Simulation summary

r2SCAN+U+rVV10 predicts that CaPbMnCl6 in P-31c has a mean atomic volume of 27.0 A^3/atom.
r2SCAN+rVV10 gives BaLaAg2Sb2 in P-3m1 a Drude plasma frequency of 2.39 eV, a square root of the mean-square Fermi velocity of 3.58 ×10⁵ m/s, a ρ·λ of 33.2 ×10⁻¹⁶ Ω m², a minimum plasma frequency of 0.86 eV, an ωp,max of 2.87 eV and a resistivity scaling figure of merit ρλ for the best axis of 23.6 ×10⁻¹⁶ Ω m².
HSE06 + SOC predicts that Cu3PSe3S in Cm has a thermopower S (undoped, best-conducting direction, 600 K) of 408 μV K⁻¹, a thermopower S (undoped, best-conducting direction, 900 K) of 215 μV K⁻¹, an intrinsic thermopower along the second most conductive direction at 600 K of -534 μV K⁻¹, an intrinsic thermopower along the second most conductive direction at 900 K of -304 μV K⁻¹, an intrinsic thermopower along the third most conductive direction at 600 K of -208 μV K⁻¹ and an intrinsic thermopower along the third most conductive direction at 900 K of 31 μV K⁻¹.
PBEsol predicts that Zn3SSe2 in P3m1 has a calculated band gap of 1.34 eV.
r2SCAN predicts that Mn5Co in C2/m (remark: metallic, and in good metals electrons carry most of the heat) has a bulk modulus divided by modulus of rigidity of 1.35, a longitudinal speed of sound of 5.31 km/s, a S-wave velocity VS of 3.24 km/s, a mean acoustic wave velocity of 3.58 km/s, a Debye temp. of 446 K and a κ_min of 1.1 W/mK.
r2SCAN gives Sn3(PO4)F3 in R3 a frequency of the strongest Raman-active phonon of 96 cm⁻¹, an area percentage of the strongest Raman peak of 18, a scattering efficiency of the strongest Raman line of 89 ×10⁻⁹ per cm per sr, a sum of the scattering efficiencies of all Raman lines of 490 ×10⁻⁹ per cm per sr and an average ion-clamped dielectric constant of 3.38.
r2SCAN+U predicts that Li2SrUCl8 in Cmmm has an absolute value of the spin moment μS at the U site (SOC included) of 1.76 μB and a total spin magnetic moment with spin-orbit coupling of 1.89 μB per formula unit.
r2SCAN+rVV10 with HSE06 band edges predicts that Ag(001)/Nb2O5(111) (B-type pentoxide type) has an n-type barrier height of 0.51 eV.
r2SCAN, for the best-conducting or the mean polarisation gives LaZnO in R-3m (remark: above a zero of ε1 at 3.40 eV that is too damped to count) an energy of the first plasmon for the polarisation of highest conductivity or averaged over polarisations of 12.72 eV.
r2SCAN gives Hf4PtSi5 in C2/m a formation energy of -0.80 eV atom⁻¹.
r2SCAN gives MgTaRuAu in F-43m a DOS near EF (about ±0.2 eV) of 0.719 states/eV per atom and a Fermi velocity averaged over the Fermi surface of 3.857 10⁵ m/s.
r2SCAN gives BaRhZnGa in R3m an interband ε2 at 3 eV of 4.7 and an interband ε2 at 5 eV of 4.3.